Simulation summary

HSE06 gives Ba3Zr2MoO9 [C2/m] an electronic permittivity of 4.77, a refractive index of 2.18, a birefringence of 0.022, a reflectance below the gap of 0.138 and an electronic polarisability of 28.8 Å³ per formula unit.

r2SCAN + SOC gives holes in chalcopyrite CuAlSe2 [I-42d] a Seebeck coefficient at 600 K (doping 1e+18 per cm³) of 679 μV/K, a Seebeck coefficient at 600 K (doping 1e+19 per cm³) of 482 μV/K, a Seebeck coefficient at 600 K (doping 1e+20 per cm³) of 296 μV/K and a Seebeck coefficient at 600 K (doping 1e+21 per cm³) of 150 μV/K.

r2SCAN+rVV10 gives amorphous Ti–La–Hf–O (17 at.% Ti, 12.4 at.% La, 6 at.% Hf and 64.6 at.% O) (remark: a learned potential made the glass) a density of 5.87 g/cm³.

r²SCAN predicts that Ag1 Cu3 In1 [C2/m] has an absorption of a small sphere in water (400 to 700 nm) of 19 μm²/μm³ and an absorption of a small sphere in water (700 to 1350 nm) of 2.5 μm²/μm³.

r²SCAN gives Ca1 Cu1 Ge2 O6 [C2/c] a magnetisation of 0.089 T.

r2SCAN+U+rVV10 gives Br6 Fe1 Hf1 [C2/c] a largest spin moment within a sphere of 3.64 μB.

PET-OMat-S (machine-learned potential) predicts that TiIr7 [Fm-3m] (-1% biaxial strain in the (001) plane) has an energy relative to the unstrained cell of 5.073 meV/atom and a mean in-plane stress, positive in tension of -5.677 GPa.

PET-OMat-S (machine-learned potential) predicts that Al3 In2 P2 Sb3 [Imm2] has a bulk modulus of 53 GPa.

r2SCAN+rVV10 with HSE06 band edges gives a tellurium monovacancy in Mo1 Se2 Te2 W1 [P-6m2] (optimal growth conditions for forming the defect) (remark: further charges may be stable) a formation energy with Fermi level in mid gap of 1.88 eV.

r²SCAN predicts that Y5Rh2O12 [C2/m] has a net moment of 0.16 μB/atom.

r2SCAN+U gives ZnCo(HPO<sub>3</sub>)<sub>2</sub>·5H<sub>2</sub>O [P-1] an energy above hull of 12 meV/atom and a density of 2.32 g/cm³.

WC gives CsTaCl6 [F-43m] a mean electron mass of 2.31 m_e.

r2SCAN shifted to the HSE06 gap gives N8 Na4 U3 Zr1 [R-3m] a refractive index at 589 nm (across c) of 2.87 and a refractive index at 589 nm (along c) of 2.22.

r²SCAN predicts that B2 Mg5 O10 Ti1 [Pmc2<sub>1</sub>] has an electrons per atom (filled shells, Ti 3d) of 1.9, a band centre from the valence band top (filled shells, Ti 3d) of -5.20 eV, an electrons per atom (filled shells, B 2p) of 1.0, a band centre from the valence band top (filled shells, B 2p) of -5.60 eV, an electrons per atom (filled shells, O 2p) of 5.2 and a band centre from the valence band top (filled shells, O 2p) of -3.51 eV.

r²SCAN gives H2 K2 S1 Se1 [Pm] a mean electron mass of 0.40 m_e.

r2SCAN+rVV10 predicts that Au2 Bi1 Cs4 Sb1 [Amm2] (300 K) has a median free path (heat carriers) of 7.2 nm, a median speed (heat carriers) of 1.0 km/s and a median lifetime (heat carriers) of 6.6 ps.